Computed values

At the r²SCAN level, CaThNb2O8 (C2) shows a volume of the unit cell (Z = 2) of 313.0 Å³. At the HSE level, orthorhombic Ca3GeBr2 (Immm) shows a unit cell volume of 357.0 Å³ and a number of atoms in the cell of 12. According to r²SCAN, orthorhombic BaPbTi2O6 (Amm2) has a conventional cell volume (20 atoms) of 261.0 Å³ and a volume per atom of 13.05 Å³. At the GGA-PBEsol level, Zr3HfCu2 (P4/mmm) shows a cell volume of 110.7 Å³ and a number of atoms in the cell of 6. According to r²SCAN+rVV10, CuMnP2Se6 (C2) has a unit cell volume of 452.4 Å³, a number of formula units Z of 2 and a volume per atom of 22.62 Å³. According to GGA-PBE, tetragonal SrZnVO4 (I4mm) has a unit cell volume of 176.5 Å³ and a number of atoms in the cell of 14. According to r²SCAN, monoclinic AgBiO2 (C2/c) has a conventional cell volume (16 atoms) of 305.8 Å³ and a volume per atom of 19.11 Å³. At the r²SCAN level, Y2Ir2Ge (C2/c) shows a unit cell volume (Z = 4) of 402.0 Å³. At the r²SCAN+U level, KNa2MnF6 (P-3) shows a unit cell volume of 270.6 Å³ and a number of atoms in the cell of 20. According to GGA-PBEsol, CdMg7S6Te2 (P3m1) has a unit-cell volume (16 atoms) of 402.9 Å³. According to r²SCAN+rVV10, cubic CuAl (Pm-3m) has a volume of the conventional unit cell (2 atoms) of 25.66 Å³. According to GGA-PBEsol, rhombohedral La2CoCuO6 (R-3) has a volume of the unit cell (hexagonal axes, 30 atoms) of 335.7 Å³. According to BEEF-vdW, hexagonal Zr3PdNiCuAl3 (P-6) has a unit cell volume of 153.1 Å³ and a number of atoms in the cell of 9. At the r²SCAN level, hexagonal LiAuGe (P63/mmc) shows a cell volume V of 99.66 Å³ and a number of atoms in the cell of 6. At the MACE-MPA-0 (machine-learned potential) level, monoclinic lanthanum yttrium oxide (P21/m) shows a unit cell volume (Z = 2) of 152.3 Å³. According to r²SCAN+rVV10, monoclinic LiCu5Br12 (C2/m) has a unit-cell volume (36 atoms) of 900.7 Å³. According to PET-OMat-S (machine-learned potential), orthorhombic Sc4CoGa3 (Pmm2) has a cell volume V of 150.6 Å³ and a number of atoms in the cell of 8. According to GGA-PBE, NdTaO4 (Cmcm) has a unit cell volume (Z = 4) of 348.5 Å³. At the GGA-PBEsol level, orthorhombic TaAu (Pmmn) shows a unit cell volume of 68.72 Å³ and a number of formula units Z of 2. At the HSE level, fluorite-type nickel disilicide shows a cell volume V of 155.8 Å³ and a number of formula units Z of 4. At the r²SCAN+rVV10 level, monoclinic Sr9In2As6Te3 (C2/m) shows a cell volume (120 atoms) of 3872 Å³. At the r²SCAN level, cubic Cs2Ni2W3O12 (P213) shows a unit cell volume of 1252 Å³, a number of formula units Z of 4 and a volume per atom of 16.48 Å³. According to r²SCAN, tetragonal Ta2Be (I4/mcm) has a cell volume V of 176.6 Å³ and a number of atoms in the cell of 12. At the r²SCAN level, cubic ordered Li2Se0.25S0.75 (Pm-3m) shows a unit cell volume (12 atoms) of 194.1 Å³ and a volume per atom of 16.17 Å³.